[rVV10] triclinic ordered PdSe0.5Te1.25S0.25 [P1]: unit cell volume (12 atoms) = 286.6 Å³